First-principles data

With vdW-DF, we obtain for Sn₃SiO₈ (I4̄2m) a cell volume of 278.1 Å³ and a number of atoms in the cell of 24.
With r2SCAN+SOC, we obtain for intermetallic MgRh₂In (Fm3̄m) a cell volume of 249.1 Å³ and a number of atoms in the cell of 16.
Calculations on intermetallic In₂CoSn (F4̄3m) with SevenNet-0 (machine-learned potential) yield a cell volume (16 atoms) of 342.4 Å³.
Calculations on Hf3Te4S (P-3m1) with r2SCAN+rVV10 yield a cell volume of 214.6 Å³ and a number of formula units Z of 1.
With r2SCAN meta-GGA, we obtain for SnSr₂S₃F₂ (Pnma) a cell volume of 673.9 Å³, a number of atoms in the cell of 32 and a volume per atom of 21.06 Å³.
Calculations on intermetallic WFe₂Al (Fm3̄m) with SevenNet-0 (machine-learned potential) (remark: not the ground state) yield a cell volume (16 atoms) of 201.7 Å³.
With PET-OMAD-S+D3(BJ) (machine-learned potential), we obtain for In₃Se₂S (Cm) a cell volume of 634.1 Å³ and a number of atoms in the cell of 24.
With r2SCAN meta-GGA, we obtain for intermetallic Sc₄HfRu₅ (P4/mmm) a cell volume (Z = 1) of 163.9 Å³ and a volume per atom of 16.39 Å³.
Calculations on BeSe (P63/mmc) with r2SCAN meta-GGA yield a cell volume of 59.33 Å³ and a number of formula units Z of 2.
With r2SCAN+rVV10, we obtain for hafnium pentatelluride (Cmcm) a cell volume (Z = 4) of 807.4 Å³ and a volume per atom of 33.64 Å³.
With MACE-MPA-0 (machine-learned potential), we obtain for ScRh4Ga3 (R-3m) a cell volume (hexagonal axes, 24 atoms) of 349.3 Å³ and a volume per atom of 14.55 Å³.
Calculations on Al₄GaBN₆ (P3m1) with MACE-MPA-0 (machine-learned potential) yield a cell volume (Z = 1) of 120.9 Å³.
Calculations on KSbSe₂ (P1̄) with r2SCAN-L yield a cell volume (Z = 4) of 501.6 Å³.
With r2SCAN meta-GGA, we obtain for CGeSi₃ (R3m) a cell volume (hexagonal axes) of 494.7 Å³, a number of atoms in the cell of 30 and a volume per atom of 16.49 Å³.
With MACE-MPA-0 (machine-learned potential), we obtain for c-silicon a cell volume of 163.4 Å³ and a number of atoms in the cell of 8.
Calculations on Ba₂TlTeO₆ (R3̄) with r2SCAN meta-GGA yield a cell volume (hexagonal axes, 30 atoms) of 472.5 Å³ and a volume per atom of 15.75 Å³.
Calculations on Al₂GaAsSb₂ (Cm) with r2SCAN+SOC yield a cell volume (Z = 2) of 323.5 Å³.
With r2SCAN meta-GGA, we obtain for Be₆Si₅O₁₂ (I4̄3m) a cell volume of 453.6 Å³ and a number of formula units Z of 2.
Calculations on intermetallic NiCuZnGa (P4mm) with r2SCAN meta-GGA yield a cell volume (Z = 1) of 49.00 Å³.
Calculations on intermetallic Li₂NiSn₂ (I4₁/amd) with r2SCAN meta-GGA yield a cell volume (Z = 4) of 359.2 Å³.
With DFT (PBEsol), we obtain for Ti2HfRh3 (P4/mmm) a cell volume (6 atoms) of 91.30 Å³.
With DFT-LDA, we obtain for Mg₂Sr₃BaSb₂As₂ (Cm) a cell volume of 613.1 Å³, a number of formula units Z of 2 and a volume per atom of 30.66 Å³.
With DFT (PBEsol), we obtain for BaPtNiAl5 (Imm2) a cell volume (16 atoms) of 300.0 Å³.
Calculations on Mn7F16 (C2/m) with r2SCAN+U yield a cell volume of 613.6 Å³, a number of formula units Z of 2 and a volume per atom of 13.34 Å³.